{"formula": "Ba4AgP", "sg": "P4/mmm, tetragonal", "xc": "r2SCAN meta-GGA", "volume of the unit cell [Å³]": 247.7, "number of atoms in the cell": 6}
{"formula": "W2SeTe3", "sg": "P3m1, trigonal", "xc": "r2SCAN+rVV10", "unit cell volume [Å³]": 145.9, "number of formula units Z": 1}